DFT (r2SCAN) run on La3Cu4Al4 in I-43m finished: volume of the conventional unit cell (22 atoms) = 448.9 Å³
DFT (PBE) run on tetragonal GaY2N3 in I4/mmm, no. 139 finished: unit-cell volume (12 atoms) = 161.3 Å³
r²SCAN+U+rVV10 run on monoclinic AuCu2F8 in C2/m, no. 12 finished: unit cell volume = 284.0 Å³, number of atoms in the cell = 22
DFT (PBEsol) run on rhombohedral bismuth sodium titanate in R3, no. 146 finished: unit-cell volume (hexagonal axes) = 348.8 Å³, number of atoms in the cell = 30
r²SCAN+U run on triclinic MnFe2Ti3P6O24 in P1, no. 1 finished: unit cell volume = 443.2 Å³, number of formula units Z = 1, volume per atom = 12.31 Å³
MACE-MPA-0 (machine-learned potential) run on orthorhombic ZnCdBeSe3 in Imm2, no. 44 finished: cell volume = 279.9 Å³, number of formula units Z = 2, volume per atom = 23.33 Å³
DFT-LDA run on monoclinic Cu2NiCo3 in C2/m, no. 12 finished: cell volume = 123.5 Å³, number of formula units Z = 2, volume per atom = 10.29 Å³
hybrid DFT (HSE06) run on triclinic ZnK4SeS2 in P-1, no. 2 finished: unit cell volume (Z = 2) = 509.8 Å³